Ni4Ti2P3 (No. 62) by r2SCAN+rVV10 => E_hull (compound itself excluded from the hull) 18 meV/atom, cohesion energy 5.39 eV/atom, D(EF) 0.59 per eV per atom
VTi4C5 (No. 87) by DFT (r2SCAN) => E_hull (compound itself excluded from the hull) 12 meV/atom, D(EF) 0.26 per eV per atom
TaTiN3 (No. 12) by DFT (r2SCAN) => E_hull (compound itself excluded from the hull) 39 meV/atom
lead aluminate (No. 8) by DFT (r2SCAN) => E_hull (compound itself excluded from the hull) 51 meV/atom